{"compound": "tetragonal Pd2AuSb", "space_group": "#123", "method": "r²SCAN", "width of hyperbolic range [eV]": 0.00, "mean interband ε2 from 800 to 2500 nm": 35}